ErMnNi4 intermetallic (space group F-43m), Sn as a dilute alloying solute by DFT-r2SCAN (remark: it replaces Mn) → dissolution enthalpy under solute-saturated conditions 0.37 eV, solute misfit volume 4.1 Å³ per solute atom
niobium telluride (Nb3Te4) (space group P63/m), Mn as a dilute alloying solute by r2SCAN+rVV10 (remark: it replaces Nb) → dissolution enthalpy under solute-saturated conditions 0.85 eV, solute misfit volume 2.9 Å³ per solute atom, solute magnetic moment 3.9 μ_B
Mn2CoAl intermetallic (space group F-43m), Pd as a dilute alloying solute by DFT-r2SCAN (remark: it replaces Mn) → dissolution enthalpy under solute-saturated conditions 0.54 eV, solute misfit volume 6.1 Å³ per solute atom, solute magnetic moment 0.3 μ_B